First-principles data

| compound | space group | theory | result |
|---|---|---|---|
| MnRhAuAl2 | I4mm | r²SCAN | volume of the unit cell 146.2 Å³; number of atoms in the cell 10; volume per atom 14.62 Å³ |
| orthorhombic Sn5Ge2Si3 | Imm2 | PET-MAD-S 1.6 (machine-learned potential) | volume of the unit cell (20 atoms) 556.3 Å³ |
| rhombohedral Fe6VSi4 | R-3m | GGA-PBE | volume of the unit cell (hexagonal axes) 385.8 Å³; number of atoms in the cell 33; volume per atom 11.69 Å³ |
| monoclinic Al6Te2Se3S | Cm | r2SCAN+D3(BJ) | volume of the unit cell (Z = 2) 645.3 Å³ |
| HfMn4Ge6 | Fmm2 | r²SCAN | volume of the unit cell (44 atoms) 697.8 Å³; volume per atom 15.86 Å³ |
| trigonal Sb3Al3PAs5 | P3m1 | PET-OMat-S (machine-learned potential) | volume of the unit cell (12 atoms) 347.4 Å³; volume per atom 28.95 Å³ |
| orthorhombic LaTaO4 | - | MACE-MPA-0 (machine-learned potential) | volume of the unit cell 337.6 Å³; number of atoms in the cell 24 |
| L10 TiRh | - | r²SCAN | volume of the unit cell 29.52 Å³; number of formula units Z 1 |
| trigonal Ga3NAs2 | P3m1 | MACE-MPA-0 (machine-learned potential) | volume of the unit cell 117.3 Å³; number of atoms in the cell 6 |
| monoclinic InGa3N4 | Pm | CHGNet 0.3.0+D3(BJ) (machine-learned potential) | volume of the unit cell 99.24 Å³; number of formula units Z 1 |
| Nb3Cr | P63/mmc | GGA-PBEsol | volume of the unit cell 396.1 Å³; number of formula units Z 6; volume per atom 16.50 Å³ |
| hexagonal Mg5Zn | P-62m | vdW-DF3-opt1 | volume of the unit cell (6 atoms) 122.6 Å³ |
| cubic NaCdBi | F-43m | r²SCAN | volume of the unit cell (12 atoms) 357.3 Å³ |
| monoclinic InGa3As3N | Pm | HSE | volume of the unit cell (8 atoms) 165.9 Å³; volume per atom 20.74 Å³ |
| hexagonal LuCd2 | P6/mmm | r²SCAN | volume of the unit cell 69.33 Å³; number of atoms in the cell 3; volume per atom 23.11 Å³ |
| Mn5Ga3 | Cmmm | r²SCAN | volume of the unit cell (16 atoms) 226.6 Å³ |